ZnPt$_{9}$Hf$_{2}$ [P4/mmm, no. 123]
functional: DFT (r2SCAN)
hull distance: 0.0 meV/atom
cohesive energy E$_{c}$: 6.36 eV atom⁻¹
N(E$_{F}$): 0.53 per eV per atom
bare Sommerfeld coefficient: 15.0 mJ/(mol K²)
density: 19.28 g/cm3
E$_{form}$ (SOC): -0.891 eV atom⁻¹

Ag$_{2}$YbGd [Fm$\bar{3}$m, no. 225]
functional: DFT (r2SCAN)
hull distance: 0.0 meV/atom
cohesive energy E$_{c}$: 3.25 eV atom⁻¹
N(E$_{F}$): 0.98 per eV per atom
bare Sommerfeld coefficient: 9.20 mJ/(mol K²)
density: 9.45 g/cm3
E$_{form}$ (SOC): -0.313 eV atom⁻¹